Q: What does DFT (r2SCAN) give for the tetragonal CuInMg₂S₄ (001) surface [I4̄2m] (top layer a half layer of CuIn, then 2 S, from the bulk band edges)?
A: The conduction band minimum below the vacuum level is 3.3 eV.

Q: What does HISS give for the orthorhombic ordered Cd₀.₅Hg₀.₅Se₀.₅Te₀.₅ (010) surface [Pmc2₁] (7.7 Å film)?
A: The conduction band minimum below the vacuum level is 3.9 eV.

Q: What does DFT (r2SCAN) give for the triclinic Bi₆MgNb₃O₁₈ (100) surface [P1] (top layer O, then Bi, O and NbO₂, from the bulk band edges)?
A: The conduction band minimum below the vacuum level is 6.2 eV.

Task: estimate the HISS result for a two-dimensional structure of trigonal chromium sulfide chloride [P3m1] (1 layer) (remark: doubtful).
Answer: conduction band minimum below the vacuum level 4.7 eV

Q: What does hybrid DFT (HSE06) give for the monoclinic lanthanum(III) tungstate (010) surface [C2/c] (top layer 4 O, then 2 O, from the bulk band edges)?
A: The conduction band minimum below the vacuum level is 3.2 eV.

Q: What does hybrid DFT (HSE06) give for the monoclinic yttrium dititanate (110) surface [C2/m] (top layer O, then O and Y, from the bulk band edges)?
A: The conduction band minimum below the vacuum level is 2.2 eV.

Q: What does DFT (r2SCAN) give for the (10-10) surface of SrMg2N2 [P-3m1] (ending in half a plane of Sr over MgN, from the bulk band edges)?
A: The conduction band minimum below the vacuum level is -0.2 eV.

Task: estimate the DFT (r2SCAN) result for the tetragonal CrLa₃N₅ (100) surface [I4/mcm] (top layer La, then 2 N, from the bulk band edges) (remark: The ionisation energy lies outside the usual range, so it may be wrong).
Answer: conduction band minimum below the vacuum level 1.0 eV

Q: What does hybrid DFT (HSE06) give for the monoclinic GdO₂₄Y₁₅ (001) surface [C2] (top layer YO₃, then GdY, from the bulk band edges)?
A: The conduction band minimum below the vacuum level is 0.1 eV.

Q: What does hybrid DFT (HSE06) give for the monoclinic Na(CH₄ON₂)Cl·H₂O (001) surface [C2] (top layer H₂Cl, then N, from the bulk band edges)?
A: The conduction band minimum below the vacuum level is 0.9 eV.

Task: estimate the DFT (r2SCAN) result for the monoclinic BeBr₃Tl (001) surface [C2/m] (16.3 Å film).
Answer: conduction band minimum below the vacuum level 2.8 eV

Q: What does hybrid DFT (HSE06) give for the orthorhombic CsCuS₄ (010) surface [P2₁2₁2₁] (top layer S, then S (out of CsS), Cs (out of CsS) and CuS, from the bulk band edges)?
A: The conduction band minimum below the vacuum level is 2.8 eV.

Q: What does DFT (r2SCAN) give for the orthorhombic silver metasilicate (010) surface [P2₁2₁2₁] (top layer Ag, then O and AgSi, from the bulk band edges)?
A: The conduction band minimum below the vacuum level is 5.1 eV.

Task: estimate the DFT (r2SCAN) result for the stannite copper cadmium tin sulfide (110) surface [I4̄2m] (top layer Cu₂S₂, then CdSnS₂, from the bulk band edges).
Answer: conduction band minimum below the vacuum level 5.4 eV

Q: What does DFT (r2SCAN) give for the monoclinic GeMgO₈P₂ (101̄) surface [C2/m] (top layer O, then 3 O, from the bulk band edges)?
A: The conduction band minimum below the vacuum level is 4.5 eV.

Q: What does hybrid DFT (HSE06) give for the monoclinic Cs₂Fe(SO₄)₂·6H₂O (102̄) surface [P2₁/c] (top layer H (out of OH), then O, 2 H, H, O (out of OH) and OH, from the bulk band edges)?
A: The conduction band minimum below the vacuum level is 0.7 eV.